Computed values

Calculations on Cs2TlRhF6 in Fm-3m with DFT-r2SCAN yield a calculated min. direct gap of 2.55 eV and a calculated band gap with SOC of 2.30 eV. Calculations on double perovskite Ba2MgWO6 (with r2SCAN cell and atomic positions) with LC-ωPBE yield a calculated min. direct gap of 9.85 eV. Calculations on monoclinic Sr2Mn(PO4)(P2O7) in P21/c with r2SCAN+U yield a calculated min. direct gap of 1.50 eV. Calculations on tetragonal SrAcVO4 in I4mm with DFT-HSE06 yield a calculated min. direct gap of 2.07 eV and a calculated band gap with SOC of 2.07 eV. Calculations on hexagonal NaBeP in P63/mmc with HSE06+D3 yield a calculated min. direct gap of 2.88 eV and a theoretical density of 2.19 g/cm³. Calculations on monoclinic KBe2ScF8 in C2/m with DFT-HSE06 yield a calculated min. direct gap of 8.43 eV and a calculated band gap with SOC of 8.43 eV. Calculations on orthorhombic PtGeSe in Pca21 with DFT-HSE06 yield a calculated min. direct gap of 1.48 eV, a calculated band gap with SOC of 0.86 eV and a calculated SOC-corrected minimum direct gap of 1.41 eV. Calculations on RbInP2O7 in P21/c with DFT-HSE06 yield a calculated min. direct gap of 6.06 eV and a calculated band gap with SOC of 6.01 eV.